Calculations on Ca₃AgAl₃Ge₂ (P-62m, no. 189) with r2SCAN meta-GGA yield an electrons per atom (filled shells, Ge 4p) of 3.6 and a band centre from the Fermi level (filled shells, Ge 4p) of -2.44 eV. With r2SCAN meta-GGA, we obtain for Rh₄Zn₂SnSi (P4/mmm, no. 123) a states at the Fermi level per eV per atom of its element (Rh 4d) of 0.35, a states at the Fermi level per eV per atom of its element (Zn 3d) of 0.009, a states at the Fermi level per eV per atom of its element (Sn 5s) of 0.027, a states at the Fermi level per eV per atom of its element (Sn 5p) of 0.22 and a states at the Fermi level per eV per atom of its element (Si 3p) of 0.17. Calculations on LiCaCrF6 (P-31c) (at 300 K) with r2SCAN+U yield a lattice thermal conductivity (a) of 4.0 W/(m K), a lattice thermal conductivity (b) of 4.0 W/(m K) and a lattice thermal conductivity (c) of 4.2 W/(m K). With r2SCAN meta-GGA, we obtain for ScPdAs (Pnma, no. 62) a states at the Fermi level per eV per atom of its element (Sc 3d) of 0.063, a states at the Fermi level per eV per atom of its element (Pd 4d) of 0.009, a states at the Fermi level per eV per atom of its element (As 4s) of 0.00 and a states at the Fermi level per eV per atom of its element (As 4p) of 0.006. With r2SCAN+rVV10 with HSE06 band edges, we obtain for v_Ag in AgGa₂AsSe₂ (I-4m2, no. 119) (defect formation energy minimized over growth conditions) (remark: further charges may be stable) a formation energy with Fermi level at valence band top (charge -1) of 0.69 eV. Calculations on C_O in SrMgP₃O₂N₅ (P2₁/c, no. 14) (reduced coordinates (0.21, 0.09, 0.13), position 4e) with HSE06 hybrid DFT yield a transition level above valence band (+2/+1) of 1.16 eV, a transition level below conduction band (+2/+1) of 4.45 eV, a transition level above valence band (-1/-2) of 3.38 eV and a transition level below conduction band (-1/-2) of 2.24 eV. With r2SCAN+rVV10, we obtain for K₂Fe₂SeS₃ (P1, no. 1) an effective density of valence states at 300 K of 7.2e+19 per cm³, a distance to the next valence band of its spin of 0.22 eV and a distance to the valence top of the other spin of 0.01 eV. With r2SCAN meta-GGA, we obtain for 2H-BaNiO₃ (P6₃/mmc, no. 194) a lowest optical phonon at the zone centre (negative if imaginary) of 31.83 cm⁻¹, a mean electronic relative permittivity of 5.556 and a long-wavelength refractive index (mean over directions) of 2.357. Calculations on CsUO₃Cl (P2₁/m, no. 11) with r2SCAN meta-GGA yield a highest phonon frequency of 906 cm-1, a highest longitudinal phonon frequency at gamma of 906 cm-1, a mean phonon frequency of 253 cm-1, a Debye temperature of the mean phonon frequency of 485 K, a widest phonon gap of 164 cm-1 and a zero point energy of 47.0 meV/atom. With r2SCAN with HSE06 band edges, we obtain for v_S in LaGaOS₂ (Pbcm, no. 57) (Wyckoff position 4d (0.34, 0.51, 0.25), growth conditions most favorable for the defect) (remark: further charges may be stable) a formation energy with Fermi level in mid gap of 1.34 eV. With r2SCAN meta-GGA, we obtain for MgIn₂SnN₄ (I-42m, no. 121) a volume of 15 Å³ per atom. Calculations on Rb₂VO₂F₃ (Pnma, no. 62) with r2SCAN meta-GGA yield a mean electron effective mass of 16.00 electron masses. Calculations on N_O in CuSO₄ (P-42c, no. 112) (substituted fraction x = 1/16) with DFT (PBEsol) (remark: doubtful: the cells may differ in a second way, such as a distortion that only some of them made, so their differences needn't come from the stated change) yield a substitution energy of 2.9 eV. Calculations on La6CoIrSn2 (C2/m) with r2SCAN meta-GGA yield a unscreened plasma energy of free electrons of 3.00 eV, a least unscreened plasma energy over polarisations of 2.37 eV, a lowest plasmon of 11.15 eV, a sunlight absorbed by an opaque piece of 48 %, a daylight through a 10 nm film of 23 % and a width of hyperbolic range of 0.00 eV. With r2SCAN meta-GGA, we obtain for Pr₂Rh₃Ge₅ (Ibam, no. 72) a formation energy of -0.9 eV per atom. Calculations on WNi4 on AlGaN2(10-10) with r2SCAN with HSE06 band edges (remark: this method failed its lab check) yield an electron barrier of 2.03 eV and a hole barrier of 2.15 eV.